{"compound": "CuO3Si", "space_group": "Pmma", "system": "-2.4% biaxial strain parallel to (001), zero out-of-plane strain", "method": "PBEsol+DMFT", "remark": "not the ground state", "largest lasting magnetic moment of any d shell in the paramagnetic regime [Bohr magnetons]": 0.853, "highest instantaneous on-site magnetic moment of the d electrons [Bohr magnetons]": 0.934}
{"compound": "ordered BaFeRhSb0.5As1.5", "space_group": "C2", "method": "DFT-HSE06", "mean density of states in a window of roughly ±0.2 eV centred on EF [states/eV per atom]": 0.348}